Calculated properties

We ran PET-OMAD-S (machine-learned potential) on orthorhombic tungsten bismuth oxide (WBiO₄) (space group Pnc2) (remark: doubtful: it relaxed to a cell whose proportions differ from the given one's by over 8%) and found that its unit-cell volume (Z = 2) is 160.9 Å³. We ran r2SCAN on NiCu6Sn (space group C2/m) and found that its unit-cell volume (Z = 8) is 809.0 Å³ and its volume per atom is 12.64 Å³. We ran r2SCAN on hexagonal intermetallic LaCd₂ (space group P6/mmm) and found that its unit-cell volume is 80.41 Å³ and its number of atoms in the cell is 3. When Y2AgAl (space group Pmma) is calculated with r2SCAN, the unit-cell volume (8 atoms) is 189.6 Å³ and the volume per atom is 23.70 Å³. We ran r²SCAN+rVV10 on triclinic Cl₁₀LiNb₂OTe₄ (space group P1) and found that its unit-cell volume is 476.1 Å³ and its number of formula units Z is 1. When Cr2GaC MAX phase (space group P63/mmc) is calculated with PBEsol, the unit-cell volume (Z = 2) is 85.99 Å³. When orthorhombic In₂S₂Se (space group Immm) is calculated with optB88-vdW, the unit-cell volume (Z = 2) is 251.9 Å³. We ran r2SCAN on triclinic intermetallic Au₂Cu₁₃ (space group P1̄) and found that its unit-cell volume is 185.2 Å³ and its number of formula units Z is 1. When cubic rubidium silver rhodium fluoride (Rb₂AgRhF₆) (space group Fm3̄m) is calculated with OFR2, the unit-cell volume (40 atoms) is 638.6 Å³ and the volume per atom is 15.96 Å³. When tetragonal barium iron tantalum oxide (Ba₂FeTaO₆) (space group P4/mmm) is calculated with LDA, the unit-cell volume is 126.9 Å³ and the number of formula units Z is 1. When CuPt-ordered Ga₀.₅Al₀.₅As is calculated with GFN1-xTB (tight binding), the unit-cell volume (hexagonal axes, 12 atoms) is 273.8 Å³ and the volume per atom is 22.82 Å³. When trigonal gallium aluminum phosphide (GaAl₂P₃) (space group P3m1) is calculated with PBE, the unit-cell volume is 126.3 Å³ and the number of atoms in the cell is 6. When cubic AlSb is calculated with PBEsol+D3(BJ), the unit-cell volume (Z = 4) is 227.8 Å³. When tetragonal copper titanium sulfide (Cu₄TiS₄) (space group I4̄2m) is calculated with r2SCAN, the unit-cell volume is 308.9 Å³ and the number of atoms in the cell is 18. We ran r²SCAN+rVV10 on rhombohedral rubidium zinc bromide (Rb₆ZnBr₈) (space group R3̄) and found that its unit-cell volume (hexagonal axes, 45 atoms) is 1599 Å³ and its volume per atom is 35.54 Å³. We ran PBE on orthorhombic intermetallic NiBe₂ (space group Fddd) and found that its unit-cell volume is 207.6 Å³ and its number of formula units Z is 8.